Simulation summary

rubidium zinc sulfide (Rb2Zn3S4) (Ibam) by r²SCAN+rVV10 → density 3.90 g/cm³, energy above competing phases -28 meV/atom, cohesive energy 3.27 eV/atom
Th-Co-Ni compound ThCo3Ni2 (P6/mmm) by r2SCAN meta-GGA → density 10.39 g/cm³, energy above competing phases 5 meV/atom, cohesive energy 5.10 eV/atom, states at Fermi level 0.79 per eV per atom
CaYNi2O4 (P4/mmm) by r2SCAN meta-GGA → density 5.64 g/cm³, energy above competing phases 132 meV/atom, cohesive energy 5.68 eV/atom, states at Fermi level 0.11 per eV per atom
α-ditantalum carbide (P-3m1) by r²SCAN+rVV10 → density 15.09 g/cm³, energy above competing phases -124 meV/atom, cohesive energy 8.84 eV/atom, states at Fermi level 0.21 per eV per atom; vs measured: density = 15.1 g/cm³ (298 K); Ta2C (hexagonal): cohesive energy = 8.58 eV per atom (atomization energy from thermochemical data at 298 K)